DFT results

We ran r²SCAN with HSE06 band edges on Ru vacancy in RuGa3 (P42/mnm) (in the growth that favours it most) (remark: further charges may be stable) and found that its formation energy in the +2 charge state with the Fermi level at the valence band maximum is 1.96 eV, its formation energy in the +1 charge state with the Fermi level at the valence band maximum is 1.89 eV, its formation energy in the 0 charge state with the Fermi level at the valence band maximum is 1.88 eV and its formation energy in the -2 charge state with the Fermi level at the valence band maximum is 2.71 eV. When Gd replacing Mo in 2H-molybdenum(IV) sulfide (#194) (at the defect's most favorable μ limit) is calculated with r²SCAN+rVV10 with HSE06 band edges (remark: further charges may be stable), the formation energy in the 0 charge state with the Fermi level at the valence band maximum is 4.13 eV and the formation energy in the -1 charge state with the Fermi level at the valence band maximum is 4.29 eV.